Calculated properties

According to r2SCAN+rVV10, AgSbTe in C2/m has an EFG tensor eigenvalue Vzz for Te of -25.2 ×10²¹ V/m² and an EFG asymmetry parameter η at the Te site of 0.33.
At the r2SCAN level, Y3Mg3PdAu2 in P-62m shows an EFG tensor eigenvalue Vzz for Y of 2.62 ×10²¹ V/m², an EFG asymmetry parameter η at the Y site of 0.83, an EFG tensor eigenvalue Vzz for Mg of 0.44 ×10²¹ V/m², an EFG asymmetry parameter η at the Mg site of 0.79, an absolute value of the nuclear quadrupole coupling constant of magnesium of 2.12 MHz and a position of the highest-frequency peak in the magnesium NQR spectrum of 0.580 MHz.